With PBEsol, we obtain for ordered Zr₀.₅Ti₀.₅O₂ in P4̄m2 a unit cell volume of 62.40 Å³ and a number of atoms in the cell of 6.
With PBEsol, we obtain for elpasolite LuNaCs₂Cl₆ a unit cell volume (40 atoms) of 1183 Å³ and a volume per atom of 29.57 Å³.
Calculations on LaSbS₃ in Pna2₁ with r²SCAN yield a unit-cell volume (Z = 4) of 513.6 Å³.
Calculations on K₂Se₃ in Pnma with r²SCAN yield a unit-cell volume (Z = 4) of 618.6 Å³.
Calculations on TiSi₅Mo₂Ru₄ in I4/mmm with r²SCAN yield a cell volume of 315.0 Å³ and a number of atoms in the cell of 24.
Calculations on TiHfCSi in R3m with r²SCAN yield a volume of the conventional unit cell (hexagonal axes, 12 atoms) of 171.7 Å³ and a volume per atom of 14.31 Å³.
Calculations on MgZr3Ir2NiGa2 in Amm2 with r²SCAN yield a unit cell volume (18 atoms) of 308.3 Å³.
Calculations on YPSe in P4/nmm with r²SCAN yield a unit cell volume of 126.0 Å³, a number of formula units Z of 2 and a volume per atom of 21.00 Å³.
Calculations on BaCa3Ge4O12 in Pm with rigid-ion Morse (force field) (remark: doubtful) yield a cell volume of 218.1 Å³, a number of formula units Z of 1 and a volume per atom of 10.90 Å³.
With optB88-vdW, we obtain for Ru₅WSi₄ in P4/mmm a cell volume of 132.1 Å³ and a number of formula units Z of 1.
With PBEsol, we obtain for SnGeSi₆ in P4̄2m a unit-cell volume of 178.3 Å³ and a number of formula units Z of 1.
Calculations on chalcopyrite AlCuSe₂ in I4̄2d with r²SCAN yield a unit cell volume of 345.8 Å³, a number of formula units Z of 4 and a volume per atom of 21.61 Å³.
Calculations on SnBaSe₂F in P4/nmm with r2SCAN+rVV10 yield a unit cell volume (Z = 2) of 251.5 Å³.
With r²SCAN, we obtain for AlGa₄Co in I4/mcm a unit cell volume (24 atoms) of 367.7 Å³ and a volume per atom of 15.32 Å³.
With PBEsol, we obtain for In₂Al₂AsSb₃ in Amm2 a conventional cell volume of 481.4 Å³ and a number of formula units Z of 2.
With r²SCAN, we obtain for CrIn₈Cd₇Cs₈F₄₈ in P1 a unit cell volume (72 atoms) of 1287 Å³.
With r²SCAN, we obtain for SnSi₃Ge₄ in R3m a unit-cell volume (hexagonal axes) of 553.3 Å³ and a number of formula units Z of 3.
Calculations on CaMn2Sb2 in P21/m with PET-OMat-S (machine-learned potential) (remark: doubtful: it relaxed to a cell whose proportions differ from the given one's by over 8%) yield a unit cell volume of 227.8 Å³, a number of formula units Z of 2 and a volume per atom of 22.78 Å³.
Calculations on Zn₃Mg₃Se₄O₂ in R32 with PBEsol yield a cell volume (hexagonal axes) of 698.7 Å³, a number of formula units Z of 3 and a volume per atom of 19.41 Å³.
With HSE06, we obtain for AsI3 in R-3 a unit cell volume (hexagonal axes) of 1142 Å³ and a number of formula units Z of 6.
With r²SCAN, we obtain for V₂ZrHfSi₄ in Pmm2 a cell volume (8 atoms) of 125.0 Å³ and a volume per atom of 15.63 Å³.
With SevenNet-0+D3(BJ) (machine-learned potential), we obtain for TaAs in I41md a unit-cell volume (Z = 4) of 136.4 Å³ and a volume per atom of 17.05 Å³.
Calculations on Mn₂BaGe₂ in I4/mmm with r²SCAN yield a unit cell volume of 219.4 Å³, a number of atoms in the cell of 10 and a volume per atom of 21.94 Å³.
Calculations on MgZn2Se2Te in Imm2 with N12 yield a unit-cell volume (12 atoms) of 305.8 Å³.